Crystal & Symmetry & Method & Cell volume [Å³] & Number of atoms in the cell & Volume per atom [Å³] \\
\hline
YInW2O8 & P-3m1 & r²SCAN & 232.2 & 12 & 19.35 \\